First-principles data

With r2SCAN meta-GGA, we obtain for RuPS (P21/c) an average phonon frequency of the Ru atoms of 231 cm-1, an average phonon frequency of the P atoms of 342 cm-1 and an average phonon frequency of the S atoms of 355 cm-1.
With r²SCAN+rVV10, we obtain for CdS2O3·2H2O (P2_1/c) (remark: without LO-TO splitting) a highest optical phonon frequency at Γ of 3638 cm-1.
With r2SCAN meta-GGA, we obtain for Ca4 Pd4 Sn3 (C2/c) an E_form of -0.8 eV atom⁻¹.
With r2SCAN meta-GGA, we obtain for Fe-57 Mossbauer data on Al2 Fe3 Si3 (P-1) a mean isomer shift δ (vs. α-Fe) of 0.17 mm/s.
With r2SCAN meta-GGA, we obtain for Au2 La1 Sc3 (Pmc2_1) a La 5d partial density of states at the Fermi level per eV per La atom of 1.00, a La 4f partial density of states at the Fermi level per eV per La atom of 0.12, a Sc 3d partial density of states at the Fermi level per eV per Sc atom of 0.90 and an Au 5d partial density of states at the Fermi level per eV per Au atom of 0.072.
Calculations on chromium incorporated on the scandium sublattice (Cr_Sc) in P1 S1 Sc1 Se3 (P-1) (in the growth that favours it most) with r²SCAN+rVV10 with HSE06 band edges yield a midgap formation energy of 0.58 eV.
Calculations on MgB2 (10-11)/BiFeO3 (11-20) with r²SCAN+rVV10 (remark: this method failed a lab check: work of separation) yield a work of separation W_sep of 2.67 J/m².
With DFT (PBEsol), we obtain for As3 Mn1 Ni4 Y2 (P-4m2) a theoretical density of 7.575 g/cc, a mean NN distance of 2.456 Å, a cell parameter a of 3.930 Å, a c-axis lattice parameter of 9.824 Å and a d_avg (As site to first-shell neighbours) of 2.352 Å.
With r2SCAN meta-GGA, we obtain for the (10-10) surface of HfMoSi (P-62m) (6.1 Å film) a theoretical band gap of 0.0 eV.
With r2SCAN meta-GGA, we obtain for a neutral scandium vacancy (V_Sc) in Cu1 Ge1 Sc1 (P-62m) (Sc-rich) a formation energy E_f of 3.4 eV.
With r²SCAN with HSE06 band edges, we obtain for a zirconium antisite on the silicon site (Zr_Si) in gittinsite (CaZrSi2O7) a spectral width of the emission at room temperature (e⁻ capture, initial q = +1) of 0.82 eV.
With vdW-DF2, we obtain for Al2 Pt3(10-11) surface (P6_3/mmc) (8.8 Å film) (remark: doubtful: it includes the strain energy of another functional's geometry) a surface energy γ of 1.1 J/m².
With r2SCAN meta-GGA, we obtain for Ba3Br2Cl4 (Amm2) an average high-frequency dielectric constant of 3.153 and a long-wavelength refractive index n_∞ averaged over polarisation directions of 1.776.
Calculations on tin zinc oxide glass (Zn/(Sn+Zn) = 0.4) with r²SCAN+rVV10 (remark: a learned potential made the glass) yield a Cahill-Pohl minimum thermal conductivity at room temperature of 0.98 W/(m K), a high-temperature amorphous limit of thermal conductivity (Cahill–Pohl) of 1.1 W/(m K), a v_L of 5.30 km s⁻¹ and a shear wave velocity of 2.65 km s⁻¹.
Calculations on Cr1 Pd3 (I4/mmm) with r2SCAN meta-GGA yield a cell volume per atom of 15 Å³/atom.
Calculations on Ag1 In2 (Fm-3m) with r2SCAN meta-GGA yield a Drude plasma energy ħΩ_p of 8.20 eV, a Fermi velocity v_F (rms) of 13.4 ×10⁵ m/s and a ρ·λ of 9.98 ×10⁻¹⁶ Ω m².
With r2SCAN meta-GGA, we obtain for Hf1 Se1 Ta1 (P4/nmm) a theoretical density of 11.83 g/cc, an energy relative to the most stable decomposition products of 34 meV atom⁻¹, a cohesive energy (E_coh) of 6.49 eV atom⁻¹ and a DOS(E_F) of 0.67 per eV per atom.
With r²SCAN+U, we obtain for Ce1 Ga1 O3 (Pnma) a bulk/shear modulus ratio of 2.14, a longitudinal speed of sound of 6.36 km s⁻¹, a transverse speed of sound of 3.42 km s⁻¹, a mean sound speed of 3.82 km s⁻¹, a Debye temperature of 500 K and a minimum lattice thermal conductivity of 1.4 W/(m K).
With r²SCAN+rVV10, we obtain for As1 Ba1 Cd2 Sb1 (P3m1) a λ at the reflectance dip of 490 nm and a reflectance at the dip of 40 %.
Calculations on aluminum incorporated on the silicon sublattice (Al_Si) in Ag2 Mg1 S1 Se3 Si1 (Cm) (in the growth that favours it most) with r²SCAN with HSE06 band edges yield a midgap formation energy of -0.01 eV.
Calculations on zinc gallium indium oxide glass (Ga/(Zn+Ga+In) = 0.2, In/(Zn+Ga+In) = 0.1) with r2SCAN meta-GGA (remark: a learned potential made the glass) yield a low-frequency dielectric constant of 12.7.
Calculations on S1 Ti2 (P6_3/mmc) (on the lattice of Ti2Se) with mBEEF yield a density of states within about 0.2 eV of the Fermi energy of 0.805 states/eV per atom.
With rVV10, we obtain for S5 Se5 Sn4 Ti1 (Cm) a B_0 of 34 GPa.
With r²SCAN with spin–orbit coupling, we obtain for LaBi (Fm-3m) (remark: The undoped crystal's own electrons and holes change the coefficient by 10 μV/K or more up to 10²⁰ per cm³ at 300 K, up to 10²⁰ at 600 K and up to 10²¹ at 900 K, and the second set's often at heavier doping and lower temperature too. Those values, of which some even have their sign reversed, hang on the overlap, and on giving electrons and holes the same relaxation time. r2SCAN can close a real gap. HSE06 gives these bands no gap) an intrinsic σ/τ at room temperature of 54 ×10¹⁸ per Ω m s, an intrinsic σ/τ at 600 K of 55 ×10¹⁸ per Ω m s and an intrinsic σ/τ at 900 K of 59 ×10¹⁸ per Ω m s.